Task: estimate the DFT (r2SCAN) result for Au4In3Sn3 (space group Cm).
Answer: energy above the convex hull 10 meV atom⁻¹, E_coh 3.27 eV/atom, DOS at the Fermi level 0.32 per eV per atom, unrenormalised electronic heat capacity coefficient 7.5 mJ/(mol K²), ρ 10.46 g/cc and ΔEf with SOC -0.212 eV/atom

Q: What does DFT (r2SCAN) give for Os2MnAl (space group Fm-3m)?
A: The energy above the convex hull is 0.0 meV atom⁻¹, the E_coh is 6.09 eV/atom, the DOS at the Fermi level is 0.36 per eV per atom, the unrenormalised electronic heat capacity coefficient is 3.40 mJ/(mol K²), the ρ is 14.48 g/cc and the ΔEf with SOC is -0.310 eV/atom.

Task: estimate the DFT (r2SCAN) result for Sr₃Pd₈Au (space group R3̄m).
Answer: energy above the convex hull 0.0 meV atom⁻¹, E_coh 4.04 eV/atom, DOS at the Fermi level 0.57 per eV per atom, unrenormalised electronic heat capacity coefficient 16.2 mJ/(mol K²), ρ 9.25 g/cc and ΔEf with SOC -0.574 eV/atom

Q: What does PBEsol+DMFT give for Sc₂CoAg (space group P4/mmm)?
A: The coefficient of the T-linear term in the electronic heat capacity is 11.832 mJ/(mol K²).

Q: What does PBEsol+DMFT give for MoPO₅ (space group C2/c)?
A: The coefficient of the T-linear term in the electronic heat capacity is 30.205 mJ/(mol K²).

Task: estimate the DFT (r2SCAN) result for NbWMn4 (space group P-3m1).
Answer: energy above the convex hull 58 meV atom⁻¹, E_coh 4.52 eV/atom, DOS at the Fermi level 0.71 per eV per atom, unrenormalised electronic heat capacity coefficient 10.08 mJ/(mol K²), ρ 9.82 g/cc and ΔEf with SOC 0.033 eV/atom

Task: estimate the DFT (PBEsol) result for Ti₃Sn (space group Pm3̄n).
Answer: wavenumber of the lowest-lying optical phonon at the Brillouin zone centre (negative if imaginary) 92.47 cm^-1, directionally averaged linear coefficient of thermal expansion (CTE) at 300 K 9.514 ×10⁻⁶ K⁻¹, mode-averaged Grüneisen parameter at T = 300 K 1.511, molar heat capacity at constant pressure and 300 K 99.36 J/(mol K) and entropy at 298.15 K 130.24 J/(mol K)

Q: What does DFT (r2SCAN) give for MoP (space group I4₁md)?
A: The vib. entropy (50 K) is 1.4 J/(mol K), the vib. entropy (100 K) is 8.8 J/(mol K), the vib. entropy (200 K) is 27.8 J/(mol K), the vib. entropy (298 K) is 43.6 J/(mol K), the vib. entropy (600 K) is 75.6 J/(mol K) and the vib. entropy (1000 K) is 100.4 J/(mol K).

Task: estimate the r2SCAN+rVV10 result for Ca₄Au₂Bi₅ (space group P2/m).
Answer: energy above the convex hull 100 meV atom⁻¹, E_coh 3.33 eV/atom, DOS at the Fermi level 0.38 per eV per atom, unrenormalised electronic heat capacity coefficient 9.8 mJ/(mol K²), ρ 8.66 g/cc and ΔEf with SOC -0.675 eV/atom

Q: What does DFT (r2SCAN) give for Y₆VO₁₂ (space group R3̄)?
A: The energy above the convex hull is 99 meV atom⁻¹, the E_coh is 6.83 eV/atom, the DOS at the Fermi level is 0.45 per eV per atom, the unrenormalised electronic heat capacity coefficient is 20.1 mJ/(mol K²) and the ρ is 5.17 g/cc.

Q: What does r2SCAN+U give for Mn₅(PO₄)₂(P₂O₇)₂ (space group P2₁/c)?
A: The energy above the convex hull is 43 meV atom⁻¹, the DOS at the Fermi level is 0.11 per eV per atom, the unrenormalised electronic heat capacity coefficient is 8.6 mJ/(mol K²) and the ρ is 3.09 g/cc.

Q: What does PBEsol+DMFT give for IrNi₂InC (space group P4/mmm)?
A: The coefficient of the T-linear term in the electronic heat capacity is 5.625 mJ/(mol K²).

Task: estimate the DFT (r2SCAN) result for PrRh₂Ge₂ (space group I4/mmm).
Answer: energy above the convex hull 0.0 meV atom⁻¹, DOS at the Fermi level 0.54 per eV per atom, unrenormalised electronic heat capacity coefficient 6.40 mJ/(mol K²) and ρ 8.94 g/cc

Q: What does DFT (r2SCAN) give for CrAu₈Zn₂ (space group C2/m)?
A: The energy above the convex hull is 14 meV atom⁻¹, the E_coh is 3.20 eV/atom, the DOS at the Fermi level is 0.30 per eV per atom, the unrenormalised electronic heat capacity coefficient is 7.9 mJ/(mol K²), the ρ is 15.89 g/cc and the ΔEf with SOC is -0.132 eV/atom.

Task: estimate the DFT (r2SCAN) result for La₂Au₃Sb (space group Pmm2).
Answer: energy above the convex hull 65 meV atom⁻¹, E_coh 4.41 eV/atom, DOS at the Fermi level 0.45 per eV per atom, unrenormalised electronic heat capacity coefficient 6.36 mJ/(mol K²), ρ 10.64 g/cc and ΔEf with SOC -0.980 eV/atom

Q: What does r2SCAN+rVV10 give for BaZnS2 (space group Pnma)?
A: The Cv(50 K) is 34.0 J/(mol K), the Cv(100 K) is 64.4 J/(mol K), the Cv(200 K) is 86.8 J/(mol K), the Cv(298 K) is 93.6 J/(mol K), the Cv(600 K) is 98.0 J/(mol K) and the Cv(1000 K) is 99.2 J/(mol K).